Experimentally, HfO2 (monoclinic, P21/c) has a linear thermal expansion coefficient of 6.1 10⁻⁶/K. Experimentally, HfO2 (phase not stated) has a linear thermal expansion coefficient of 6.5 10⁻⁶/K (technical insulator ceramic).
Q: What does r2SCAN meta-GGA give for orthorhombic-I hafnia (space group Pbca, no. 61)?
A: The a-axis CTE at 300 K is 6.1 ppm/K, the b-axis CTE at 300 K is 6.1 ppm/K and the coefficient of thermal expansion (CTE) in the c direction at 300 K is 5.0 ppm/K.

Task: estimate the r2SCAN meta-GGA result for orthorhombic ruthenium ditelluride.
Answer: a-axis CTE at 300 K 9.7 ppm/K, b-axis CTE at 300 K 7.7 ppm/K and coefficient of thermal expansion (CTE) in the c direction at 300 K 5.3 ppm/K